monolayer WSi2N4 on TaS2 by r2SCAN+rVV10 → unrelaxed work of separation W_sep 0.335 J/m^2, interfacial separation d_int 3.31 Å, WF of the contact 6.12 eV, change in E_vac after adding the 2D layer -0.916 eV
Ta₆NbRu₂ (No. 12) by r2SCAN → 5d-projected electron count per Ta site in the occupied bands 4.0, barycentre of the filled part of the Ta 5d band referenced to the Fermi energy -2.27 eV, 4d-projected electron count per Nb site in the occupied bands 4.2, barycentre of the filled part of the Nb 4d band referenced to the Fermi energy -2.48 eV, 4d-projected electron count per Ru site in the occupied bands 7.2, barycentre of the filled part of the Ru 4d band referenced to the Fermi energy -3.14 eV
Hf2AlN MAX phase (P63/mmc) by HSE06 → volume per atom 15.7 Å^3/atom
YTaGe (No. 129) by r2SCAN → resistivity ρ at 300 K 68.6 μΩ-cm
AuCu₂SbS₄ (No. 121), -2% [001] uniaxial strain by HSEsol (remark: doubtful) → theoretical min. direct gap 0.462 eV
Mg₃Ag₂P₂S (No. 123), at 8 GPa by PBEsol → volume per atom 16.2 Å^3/atom
SrAuZn2Al (I4mm) by r2SCAN → absorptive part ε_2 of the interband dielectric function averaged from 800 to 2500 nm 36
HfZrON₂ (No. 107), T/K = 600 by r2SCAN → frequency below which phonons contribute 50% of κ_L in 100 nm grains 82 1/cm, frequency below which phonons contribute 90% of κ_L in 100 nm grains 480 1/cm
AgCuZnSnTe4 (I-4) by r2SCAN, harmonic → highest frequency in the r²SCAN phonon dispersion 196 1/cm, lowest phonon frequency at cell-doubling wave vectors from r2SCAN (negative values denote imaginary modes) 30 1/cm, r2SCAN first phonon gap ω_top/ω_bottom (no gap = 1) 1.04, RMS displacement of Cu along one axis at 0 K (r2SCAN) 0.0532 Å, copper phonon band centre ω_av (r2SCAN) 124 1/cm, ⟨F⟩_Cu (r²SCAN) 67 N/m
ScTiGa₂ (No. 123) by r2SCAN → optical reflectivity R at 450 nm 47 %, optical reflectivity R at 550 nm 49 %, optical reflectivity R at 633 nm 50 %, optical reflectivity R at 650 nm 50 %
ZrCu₃ (No. 225) by r2SCAN → 4d-projected electron count per Zr site in the occupied bands 3.5, barycentre of the filled part of the Zr 4d band referenced to the Fermi energy -2.35 eV, 3d-projected electron count per Cu site in the occupied bands 9.7, barycentre of the filled part of the Cu 3d band referenced to the Fermi energy -3.11 eV
Cs2HfCl4F2 (C2/m) by r2SCAN+rVV10 → effective mass of electrons 2.80 m_e
URuSn (No. 189) by r2SCAN → U-site μ_spin magnitude (incl. SOC) 1.76 μ_B
WCo2Pt (I-4m2) by r2SCAN + spin-orbit coupling → spin contribution to the magnetization 0.57 T
Mg₄(CN₂)N₂ (No. 62) by r2SCAN → average QTAIM charge of Mg 1.70 e, average QTAIM charge of C 1.69 e, average QTAIM charge of N -2.12 e
caesium perchlorate (CsClO₄) (No. 62) by r2SCAN → average phonon frequency of the Cs atoms 56 1/cm, average phonon frequency of the Cl atoms 643 1/cm, average phonon frequency of the O atoms 468 1/cm
AuVS₂ (No. 194) by r2SCAN + spin-orbit coupling → magnetocrystalline anisotropy constant 0.038 MJ/m³, anisotropy energy E_ani 0.016 meV per magnetic atom
LaTiGe3 (P63/mmc) by HSE06 + spin-orbit coupling → σ_a/τ (undoped, 300 K) 170 ×10¹⁸ per Ω m s, σ_a/τ (undoped, 600 K) 170 ×10¹⁸ per Ω m s, σ_a/τ (undoped, 900 K) 170 ×10¹⁸ per Ω m s, σ_c/τ (undoped, 300 K) 190 ×10¹⁸ per Ω m s, σ_c/τ (undoped, 600 K) 200 ×10¹⁸ per Ω m s, σ_c/τ (undoped, 900 K) 200 ×10¹⁸ per Ω m s
Ba3AlO4F (Pnma), (100) surface, ending in O over Ba by r2SCAN → energy of occupied surface states above the valence band maximum 0.45 eV, energy separation of unfilled surface states below the conduction-band bottom 1.44 eV, scalar surface stress ½ Tr f (positive if tensile) 0.8 N/m
Zn₄NiP₇ (No. 1), large pair separation by SG4 (remark: doubtful: it includes the strain energy of another functional's geometry) → pair association energy (negative favors association) -1.528 eV
Ag₂HgSiS₂Se₂ (No. 42) by PBEsol → heat of formation -0.29 eV/atom
cubic perovskite potassium metatantalate (100) by r2SCAN → surface energy 0.91 J/m^2
CuAgCdSiSe₂Te₂ (No. 5) by r2SCAN → effective mass of electrons 0.10 m_e
gamma-indium(II) selenide by r2SCAN+D3(BJ) → theoretical band gap 0.82 eV; vs measured: band gap = 1.32 eV (rhombohedral, indirect)
Tl3ErV2O8 (P-3m1) by HSE06 → net magnetization 0.21 μB per atom
L12 Pt₃Zn (No. 221) by r2SCAN → plasma energy ħω_p 6.6 eV, r.m.s. band velocity at the Fermi level 0.51 ×10⁶ m/s, Allen–Dynes logarithmically averaged phonon energy 11 meV, ħω̄_2 13 meV, Eliashberg function moment 2∫ω α²F(ω) dω 91 meV², energy below which phonons contribute 50% of the EPC constant λ 12 meV
ScZrCuZn (No. 99) by PBEsol → in-plane Drude plasma frequency 2.845 eV, intraband plasma energy for polarisation parallel to the c axis 3.921 eV, direction-averaged ρλ 13.44 10⁻¹⁶ Ω m², bulk resistivity × MFP, basal plane 15.83 10⁻¹⁶ Ω m², ρλ product along [001] 10.31 10⁻¹⁶ Ω m², VRH Poisson's ratio 0.378
La₂NiGa (No. 11) by r2SCAN → L* 79, CIE a* -2, yellowness (b*) 1, C* 2
Y₂Pt₆P (No. 166) by r2SCAN (remark: metallic, and in good metals electrons carry most of the heat) → bulk/shear modulus ratio 2.85, longitudinal sound velocity v_L 4.33 km/s, v_t 2.12 km/s, average elastic wave velocity v_m 2.38 km/s, Debye temp. 273 K, κ_L,min 0.71 W m-1 K-1
LaPt₄Ga (No. 65) by r2SCAN → Fermi-level DOS including spin-orbit effects 0.27 per eV per atom
C₁₄H₁₀N₄O₄ (No. 2) by r2SCAN+rVV10 → theoretical band gap 2.82 eV
Cs₂Ba₃Bi₄ (No. 62) by r2SCAN+rVV10 → heat of formation -0.92 eV/atom